We ran r²SCAN on Y3PtAl3 in C2/m and found that its states at Fermi level with spin-orbit coupling is 0.57 per eV per atom and its cohesive energy with spin-orbit coupling is 4.79 eV/atom. When CuSe3Br in Pmna is calculated with r2SCAN shifted to the HSE06 gap, the refractive index at long wavelengths is 2.58, the electronic permittivity is 6.68, the refractive index at 589 nm is 2.94, the birefringence at long wavelengths is 0.491, the birefringence at 589 nm is 0.692 and the onset of direct absorption at 1 per μm is 2.39 eV. When HfZr5Pd6 in C2/m is calculated with r²SCAN, the states at the Fermi level per eV per atom of its element (Hf 5d) is 0.66, the states at the Fermi level per eV per atom of its element (Zr 4d) is 0.96 and the states at the Fermi level per eV per atom of its element (Pd 4d) is 0.20. When usovite-type Ba2CaCuV2F14 is calculated with r2SCAN+U, the bulk modulus is 57 GPa. We ran r2SCAN+SOC on electrons in caesium aluminium molybdate in P-3m1 (remark: The electrons are so heavy that they may hop rather than move in bands, which the calculation assumes) and found that its highest power factor over relaxation time (300 K) is 14 ×10¹⁰ W/(m K² s), its highest power factor over relaxation time (600 K) is 17 ×10¹⁰ W/(m K² s) and its highest power factor over relaxation time (900 K) is 15 ×10¹⁰ W/(m K² s). We ran r2SCAN+rVV10 and r2SCAN on Ga2SbP in P-4m2 (remark: signs depend on the cell's orientation) and found that its piezoelectric stress coefficient (e15) is -0.26 C/m² and its piezoelectric stress coefficient (e31) is -0.22 C/m². We ran rVV10 on BaSrTl4Se4 in P2/m (same cell size and shape as BaSrTl4S4) and found that its calculated band gap is 1.22 eV. When brookite (titania) (absolute temperature 300 K) is calculated with r²SCAN, the frequency below which heat is carried (50%) is 94 cm-1 and the frequency below which heat is carried (90%) is 267 cm-1. We ran GGA-PBEsol on W3VC2N2 in R-3m and found that its energy of formation is -0.18 eV per atom. We ran r²SCAN on CaGa2S4 in Cccm and found that its highest polar longitudinal frequency is 391 cm-1. When S at the N position in calcium magnesium nitride in P-3m1 (under the most favorable growth conditions for the defect) is calculated with r2SCAN with HSE06 band edges (remark: further charges may be stable), the formation energy with Fermi level at valence band top (charge +1) is -0.05 eV and the formation energy with Fermi level at valence band top (charge 0) is 3.19 eV. When Na3TmBr6 in C2 is calculated with r2SCAN+rVV10, the distance to the next valence band is 0.01 eV. When HfMo2(100)/Ca4Sb2O(001) is calculated with r2SCAN+rVV10, the shortest distance across is 2.85 Å and the interface dipole is 0.64 eV. When Heusler Ni2TaGa (absolute temperature 300 K) is calculated with r²SCAN, the cubic forces at classical thermal displacements percent of harmonic is 18, the four phonon percent of heat carrying phonons scattering is 20 and the tunnelling percent of conductivity is 17. We ran r2SCAN+U on Cr2(PO4)(P2O7) in C2/c and found that its elastic constant (C46) is -21.9 GPa. When the (102) surface of NiTlBi2 in Pnma (no spin) is calculated with r²SCAN, the surface energy is 0.20 J/m². When CuPt2RhO6 in Cmmm is calculated with r²SCAN (remark: may be too low, without LO-TO splitting), the highest phonon frequency is 761 cm-1. When MoBr3 in P63/mcm is calculated with r2SCAN+U+rVV10 shifted to the HSE06 gap, the refractive index at long wavelengths is 2.18, the electronic permittivity is 4.74, the refractive index at 589 nm is 2.30, the birefringence at long wavelengths is 0.174, the birefringence at 589 nm is 0.221 and the Abbe number is 11. When electrons in kyawthuite (bismuth antimonate) is calculated with HSE06+SOC, the Seebeck coefficient at 900 K (doping 1e+18 per cm³) is -643 μV/K, the Seebeck coefficient at 900 K (doping 1e+19 per cm³) is -445 μV/K, the Seebeck coefficient at 900 K (doping 1e+20 per cm³) is -250 μV/K and the Seebeck coefficient at 900 K (doping 1e+21 per cm³) is -84 μV/K. We ran r²SCAN on Ba3Ta2O7 in I4/mmm and found that its states at Fermi level with spin-orbit coupling is 0.23 per eV per atom. When AuSnPSe3 in P-1 is calculated with r2SCAN+rVV10, the layer ionisation energy is 5.16 eV, the layer electron affinity is 3.97 eV, the layer thickness between outermost nuclei is 5.28 Å, the layer spacing in the crystal is 7.75 Å and the shortest contact between layers is 2.77 Å. We ran r2SCAN+D3(BJ)-ATM+SOC on a neutral La vacancy defect (site 2 of 2) in CaLa3Se4 in Cmmm (32 atoms per supercell) and found that its density of states within about 0.4 eV of the Fermi level is 0.467 states/eV per atom. When AuAlSn in P4/nmm is calculated with r²SCAN (remark: metallic, and in good metals electrons carry most of the heat), the bulk over shear modulus is 4.66, the longitudinal sound speed is 3.56 km/s, the transverse sound speed is 1.46 km/s, the mean sound speed is 1.65 km/s, the Debye temperature is 177 K and the minimum lattice thermal conductivity is 0.47 W/(m K). When Na2Mg2BiAs in P4mm is calculated with r2SCAN+rVV10, the field gradient Vzz (Mg) is -0.34 ×10²¹ V/m², the field gradient's asymmetry (Mg) is 0.56, the quadrupole coupling size (Mg) is 1.64 MHz, the highest NQR line (Mg) is 0.468 MHz, the field gradient Vzz (Bi) is 18.4 ×10²¹ V/m² and the field gradient's asymmetry (Bi) is 0.00.